Computed values

Compound & Symmetry & System & Method & Remark & Result & measured \\
\hline
Sb$_4$S$_5$Cl$_2$ & Pnma, orthorhombic & antimony-121 Mössbauer spectra & r2SCAN+rVV10 & - & mean isomer shift against InSb -5.28 mm/s & - \\
MgZn$_7$O$_8$ & P3m1, trigonal & Va$_\text{O}$ center, Wyckoff position 1b at (1/3, 2/3, 0.88), growth conditions that minimize the defect formation energy & r2SCAN with HSE06 band edges & further charges may be stable & formation energy with Fermi level in mid gap 0.38 eV & - \\
monolayer PdS2 on Ag(110) & - & - & r2SCAN+rVV10 with HSE06 band edges & this method failed a lab check: a barrier's change between two contacts, against spectra & electron barrier 0.458 eV; hole barrier 1.779 eV & - \\
cubic GaAs & - & Si$_\text{Ga}$-Sn$_\text{Ga}$ pair & DFT (r2SCAN) & - & binding energy (positive if they attract) (Si_Ga(+1) + Sn_Ga(+1) → Si_Ga–Sn_Ga(+2)) -0.26 eV & - \\
FeCo & P4mm, tetragonal & - & r2SCAN + SOC & - & magnetic anisotropy constant -0.26 MJ/m³; magnetic anisotropy energy -0.018 meV per magnetic atom; spin magnetisation 2.42 T & Fe0.5Co0.5 (alloy): magnetic anisotropy constant -0.0068 MJ/m³ (293 K, K1; composition in %); FeCo (bcc, Im-3m): saturation magnetisation 2.45 T (300 K) \\
wurtzite ZnO & P6$_3$mc, hexagonal & Ag$_\text{Zn}$-Al$_\text{Zn}$ pair & DFT (r2SCAN) & - & binding energy (positive if they attract) (Ag_Zn(0) + Al_Zn(+1) → Ag_Zn–Al_Zn(+1)) 0.21 eV; binding energy (positive if they attract) (Ag_Zn(-1) + Al_Zn(+1) → Ag_Zn–Al_Zn(0)) 0.59 eV & - \\
CoPt12Sn3 & P4/mmm & - & DFT (r2SCAN) & - & magnetic moment 0.00 μB/atom & - \\
4H-ZnS & P63mc & Li on Zn's site, site 2b at 1/3 2/3 0.25 & r2SCAN with HSE06 band edges & further charges may be stable & unpaired electrons (charge 0) 1; unpaired electrons (charge -1) 0.00 & - \\
Pr4N2Se3 & C2/c & - & DFT (r2SCAN) & - & elastic constant (C11) 123 GPa; elastic constant (C12) 43.3 GPa; elastic constant (C13) 46.6 GPa; elastic constant (C22) 136 GPa; elastic constant (C23) 49.5 GPa; elastic constant (C33) 92.9 GPa & - \\
KMnCrCl6 & P-31c & - & hybrid DFT (HSE06) & - & sizes of the largest moments within atomic spheres (Mn) 4.50 μB; sizes of the largest moments within atomic spheres (Cr) 2.78 μB & - \\
MnHf$_3$Te$_8$ & R$\bar{3}$m, rhombohedral & - & r2SCAN+rVV10 & - & quadrupole coupling size (Hf) 761 MHz; highest NQR line (Hf) 161 MHz & - \\
cubic NaClO$_3$ & - & - & revPBE+D3 & - & bulk modulus 27 GPa & bulk modulus 24.6 GPa (isothermal) \\
CeCuSi & P6$_3$/mmc, hexagonal & - & DFT (r2SCAN) & - & highest mode slope 6.7 cm-1/GPa; highest mode Gruneisen parameter 1.75; least Gruneisen parameter of modes from 50 cm-1 -0.4; bulk modulus 79 GPa & - \\
BaPdCdGa & R3m, rhombohedral & uniaxial ε_[0001] = +2%, ε$_⊥$ = 0 & PET-OMAD-S (machine-learned potential) & - & lowest optical phonon at the zone centre (negative if imaginary) 60.80 cm⁻¹ & - \\
RbMnHP$_3$O$_{10}$ & C2/c, monoclinic & - & hybrid DFT (HSE06) & - & sizes of the largest moments within atomic spheres (Mn) 3.35 μB & - \\
monoclinic double perovskite Sr$_2$YNbO$_6$ & - & - & r2SCAN+rVV10 & - & largest acousto-optic figure of merit for longitudinal sound 0.30 10⁻¹⁵ s³/kg; largest Brillouin figure n⁷p²/ρv 28.0 10⁻⁹ m² s/kg; change of the mean refractive index with pressure 0.65 10⁻³ per GPa; largest stress-optic coefficient 4.69 per TPa & - \\